Computed values

With r2SCAN+U, we obtain for V$_3$NbO$_8$ (Cm, No. 8) a net magnetic moment of 0.0 μB/atom.
Calculations on negative charge carriers (e⁻) in Sc$_2$O$_2$S (P6$_3$/mmc, No. 194) with HSE06 + spin-orbit coupling yield a Seebeck coefficient at 600 K (doping 1e+18 per cm³) of -608 μV/K, a Seebeck coefficient at 600 K (doping 1e+19 per cm³) of -411 μV/K, a Seebeck coefficient at 600 K (doping 1e+20 per cm³) of -219 μV/K and a Seebeck coefficient at 600 K (doping 1e+21 per cm³) of -71 μV/K.
With DFT (r2SCAN), we obtain for ZnV (P2$_1$/m, No. 11) a states at the Fermi level per eV per atom of its element (V 3d) of 0.85 and a states at the Fermi level per eV per atom of its element (Zn 3d) of 0.012.
With DFT (r2SCAN), we obtain for Zn$_3$RuCa (Cmcm, No. 63) a theoretical band gap of 0.0 eV.
With DFT-PBEsol, we obtain for a neutral H interstitial in Na2MnSnO4 (P2/m) (32-atom cell) a largest shift of a host atom of 0.232 Å.
Calculations on Nb12Rh3Ir (Pmmm) with DFT (r2SCAN) (remark: metallic, and in good metals electrons carry most of the heat) yield a bulk over shear modulus of 2.22, a longitudinal sound speed of 5.96 km/s, a transverse sound speed of 3.16 km/s, a mean sound speed of 3.53 km/s, a Debye temperature of 409 K and a minimum lattice thermal conductivity of 1.0 W/(m K).
With r2SCAN+rVV10, we obtain for Tl2PbHgBr6 (R3) a field gradient Vzz (Pb) of 4.38 ×10²¹ V/m² and a field gradient's asymmetry (Pb) of 0.00.
With r2SCAN+rVV10, we obtain for the yttrium disilicide (10$\bar{1}$0) (P6/mmm)/titanium dioxide (100) (P4$_2$/mnm) interface (remark: this method failed a lab check: work of separation) a work of separation of 0.79 J/m².
With r2SCAN+rVV10, we obtain for the silica(100) (P4$_1$2$_1$2)/germanium(110) (Fd$\bar{3}$m) interface a shortest distance across of 1.81 Å.
Calculations on cubic Laves phase Cr$_2$Hf with DFT (r2SCAN) yield a highest mode slope of 7.0 cm-1/GPa, a highest mode Gruneisen parameter of 1.31, a least Gruneisen parameter of modes from 50 cm-1 of 1.31 and a bulk modulus of 62 GPa.
With DFT (r2SCAN), we obtain for K$_2$H$_5$F$_7$ (P2$_1$/c, No. 14) a r2SCAN gap without the coupling of 8.18 eV.
With r2SCAN+SOC, we obtain for RhSc$_2$GeSi (C2/m, No. 12) a density of states within about 0.4 eV of the Fermi level of 0.527 states/eV per atom.
With DFT (r2SCAN), we obtain for Fe$_2$CrV$_3$ (P4/mmm, No. 123) a field gradient Vzz (Cr) of 1.96 ×10²¹ V/m², a field gradient's asymmetry (Cr) of 0.00, a quadrupole coupling size (Cr) of 7.09 MHz, a highest NQR line (Cr) of 3.55 MHz, a field gradient Vzz (Fe) of -1.02 ×10²¹ V/m² and a field gradient's asymmetry (Fe) of 0.00.
Calculations on La$_5$B$_2$O$_2$N$_4$ (C2/m, No. 12) with DFT (r2SCAN) yield an interband ε2 (0.5 eV) of 30, an interband ε2 (0.75 eV) of 18, an interband ε2 (1 eV) of 13, an interband ε2 (1.25 eV) of 8.3, an interband ε2 (1.5 eV) of 4.4 and an interband ε2 (2 eV) of 2.4.
With hybrid DFT (HSE06), we obtain for ScBiO$_2$S (P4mm, No. 99) a theoretical smallest direct gap of 3.415 eV and a hole mass (harmonic mean over directions) of 0.628 m_e.
Calculations on TcLi$_3$O$_4$ (Pmmn, No. 59) with DFT (r2SCAN) yield a nearest neighbours (Tc–O) of 1.83 Å and a nearest neighbours (Li–O) of 1.99 Å.
Calculations on the Mg interstitial ($\mathrm{Mg_{i}}$) in As$_2$Te$_2$S (R$\bar{3}$m, No. 166) with the study of a defect (r2SCAN+rVV10, against HSE06's band edges) yield a defect's formation energy in mid-gap, under the growth that favours it of 2.21 eV and an interstitial's formation energy in mid-gap, from its element of -0.88 eV.
Calculations on ordered ScAs$_{0.5}$Sb$_{0.5}$ (P4/mmm, No. 123) with DFT-PBEsol yield a volume of 22 Å³/atom.
With r2SCAN with HSE06 band edges, we obtain for C on O's site in rhombohedral YOF (R-3m) (in the growth that favours it most) (remark: further charges may be stable) a formation energy with Fermi level at valence band top (charge -2) of 11.89 eV.
Calculations on Ta$_5$Sr$_5$O$_{17}$ (Pnnm, No. 58) with DFT (r2SCAN) yield a formation energy of -3.3 eV/atom.
With r2SCAN + spin-orbit coupling, we obtain for Sc$_2$GeTe$_4$ (C2/m, No. 12) a valence spin splitting of 0.00 meV, a valence spin splitting coefficient α of 0.00 eV Å, a conduction spin splitting of 0.00 meV and a conduction spin splitting coefficient α of 0.00 eV Å.
Calculations on BaRuF6 (P-1) with DFT (r2SCAN) yield a mean Bader charge (Ba) of 1.79 e, a mean Bader charge (Ru) of 2.21 e and a mean Bader charge (F) of -0.67 e.
Calculations on ordered Sr$_{0.5}$Ca$_{0.5}$GeN$_2$ (I$\bar{4}$, No. 82) with DFT (r2SCAN) yield a shear modulus of 61.7 GPa, a Young's modulus of 159 GPa, a Poisson ratio of 0.29, a density of 4.97 g/cm³, a hydrostatic bulk modulus of 112 GPa and a universal anisotropy index of 1.6.
With DFT (r2SCAN), we obtain for La3Mg3Ru2 (C2/m) a states at the Fermi level of 0.82 per eV per atom.